Q: What does r2SCAN+U give for hexagonal Ba3NiRu2O9 in P63/mmc?
A: The effective mass of conduction electrons within the a–b plane is 9.8 m0 and the electron effective mass along the c axis is 12 m0.

Task: estimate the r2SCAN+rVV10 result for trigonal YSiTe3 in P-31m (absolute temperature 600 K).
Answer: median v_g of heat-carrying phonons along the κ_max direction 1.5 km s⁻¹ and median heat-carrier lifetime in the most thermally conductive direction 11 ps

Task: estimate the DFT-r2SCAN result for ZnSO4·7H2O in P212121.
Answer: ΔH_f -1.18 eV atom⁻¹
Experimentally, ZnSO4·7H2O (P212121) has a formation enthalpy of -735.6 kcal/mol for ZnSO4(H2O)7 (goslarite, 298 K).

Task: estimate the DFT-r2SCAN result for a dilute In impurity in antiperovskite tetramanganese nitride (remark: it replaces Mn).
Answer: dissolution energy at saturation 0.20 eV, solute relaxation volume 4.4 Å³ per solute atom and solute magnetic moment -0.2 μ_B

Task: estimate the DFT-r2SCAN result for Mn2P in I4/mcm (+1.2% shear strain between [001] and [110]).
Answer: lowest Γ-point phonon frequency excluding acoustic modes (imaginary reported as negative) 172.4 1/cm

Q: What does HSE06+D3 give for rhombohedral ErGeSe3 in R-3?
A: The ΔH_f is -1.20 eV atom⁻¹.

Task: estimate the r2SCAN+rVV10 result for a lanthanum indate (001)/AlInAs2 (100) [zincblende (110)] junction.
Answer: work of separation (WoS) 1.99 J m⁻², shortest interatomic distance across the interface 1.77 angstrom and interfacial dipole energy -1.48 eV

Task: estimate the r2SCAN+rVV10 result for P42/mnm RuO2(100) on P63/mmc AgCoO2(0001).
Answer: shortest interatomic distance across the interface 1.99 angstrom and interfacial dipole energy 1.53 eV

Q: What does DFT-HSE06 give for monoclinic PtTeBr2 in P21/m?
A: The computed lowest direct bandgap is 1.956 eV.

Task: estimate the DFT-r2SCAN result for orthorhombic Co2AlB2 in Cmmm.
Answer: stiffness coefficient c44 128 GPa, stiffness coefficient c55 175 GPa and stiffness coefficient c66 106 GPa

Q: What does DFT-PBEsol give for tetragonal In4Bi2SeS in I-4m2?
A: The ΔH_f is -0.21 eV atom⁻¹.

Q: What does DFT-r2SCAN give for Ag substituting for Bi in Au5CuBi in P4/mmm (1 in 4)?
A: The density of states within about 0.4 eV of the Fermi energy is 0.322 states/eV per atom.